Computed values

Formula; Space group; Case; Method; Remark; Result
CH₃NH₃AsO₂·H₂O; P2₁; -; r2SCAN+rVV10; -; "C 2p electron count per atom (filled states) 3.1; band center ε_2p − E_VBM of occupied C states -5.24 eV; H 1s electron count per atom (filled states) 0.5; band center ε_1s − E_VBM of occupied H states -6.17 eV; As 4s electron count per atom (filled states) 1.3; band center ε_4s − E_VBM of occupied As states -6.99 eV"
IrPSr₂; P2₁/m; -; r2SCAN+rVV10; -; "Re(ε) at 633 nm 6.2; imaginary part of the dielectric function at 633 nm 9.7"
Ge₆Pa₄Tc₇; Im-3m; -; PBEsol; -; formation enthalpy -0.60 eV per atom
GaGeO₃; P-31m; holes in the valence band; r2SCAN+SOC; -; "absolute Seebeck coefficient S(T = 300 K) at doping level N = 1e+18 cm⁻³ 580 μV/K; absolute Seebeck coefficient S(T = 300 K) at doping level N = 1e+19 cm⁻³ 383 μV/K; absolute Seebeck coefficient S(T = 300 K) at doping level N = 1e+20 cm⁻³ 198 μV/K; absolute Seebeck coefficient S(T = 300 K) at doping level N = 1e+21 cm⁻³ 85 μV/K"
3C-CSi; F-43m; W dopant on a C site (W_{C}), in the growth that favours it most; r2SCAN with HSE06 band edges; further charges may be stable; formation energy with the Fermi level at midgap 8.11 eV
rhombohedral GaF₃ (01-12) deposited on ferroelectric orthorhombic ZrO₂ (100); -; -; r2SCAN+rVV10 with HSE06 band edges; -; "valence band offset of GaF₃ with respect to ZrO₂ -1.99 eV; conduction band offset of GaF₃ with respect to ZrO₂ 0.276 eV"
O₃PdSe; P2₁/m; Li interstitial (Liᵢ), in equilibrium with the phases into which the crystal would decompose; r2SCAN+rVV10 with HSE06 band edges; -; "formation energy at the VBM for charge state +1 -0.10 eV; formation energy at the VBM for charge state 0 1.87 eV"
BaCuSe₃Y; Cmcm; n-type carriers; r2SCAN+SOC; -; "maximum power factor divided by relaxation time at 300 K 3.7 ×10¹⁰ W/(m K² s); maximum power factor divided by relaxation time at 600 K 10 ×10¹⁰ W/(m K² s); maximum power factor divided by relaxation time at 900 K 18 ×10¹⁰ W/(m K² s)"
Ba₂In₂Mg; C2/m; -; r2SCAN; -; "rigidity modulus 14.1 GPa; E-modulus 35.7 GPa; Poisson's coefficient ν 0.27; density ρ 4.80 g/cm³; hydrostatic bulk modulus 25.4 GPa; elastic anisotropy index Aᵁ 0.58"
C₁₃H₁₈N₂O₃Sn; P-1; -; r2SCAN+rVV10; -; "energy above hull (E_hull) 219 meV per atom; cohesive energy per atom 4.62 eV per atom; density ρ 1.87 g/cm³; formation enthalpy with spin-orbit coupling -0.193 eV per atom"
CsSe₃Te; P2₁/c; As dopant on a Se site (As_{Se}), site 4e at 0.45 0.2 0.58; HSE06; further charges may be stable; "charge-state transition level (0/1+) referenced to the VBM 0.17 eV; donor ionization energy (0/1+) 1.14 eV; acceptor ionization energy (1-/0) 0.41 eV; charge-state transition level (1-/0) under the CBM 0.90 eV"
Ag₂Cl₈LiU; P2/m; -; r2SCAN+rVV10 shifted to the HSE06 gap; -; "refractive index in the long-wavelength limit 2.13; optical permittivity ε_opt 4.53; refractive index n (λ = 589 nm) 2.43; optical anisotropy Δn in the long-wavelength limit 0.076; birefringence Δn at 589 nm 0.080; direct optical absorption onset E_onset at 1 μm⁻¹ 1.81 eV"
ordered LiBr₀.₇₅Cl₀.₂₅; Pmn2₁; -; r2SCAN; -; "Br 4p electron count per atom (filled states) 5.7; band center ε_4p − E_VBM of occupied Br states -0.80 eV; Cl 3p electron count per atom (filled states) 5.8; band center ε_3p − E_VBM of occupied Cl states -1.62 eV"
TiFeCoZn; Pmmm; -; r2SCAN; -; "reflectance dip wavelength 630 nm; reflectivity at the dip wavelength 54 %"
C12H30N2O7; R3; -; r2SCAN+rVV10; -; "electron DOS mass mde 11 m_e; conduction-band effective DOS at 300 K 8.9e+20 cm⁻³; splitting between the lowest and second-lowest conduction bands 0.10 eV; hole effective mass 12 m_e; hole DOS effective mass 11 m_e; effective density of states at the valence band edge at 300 K 9.8e+20 cm⁻³"
AgIn₅S₄Se₄; P-42m; -; r2SCAN+rVV10; -; splitting of the top two valence bands 0.00 eV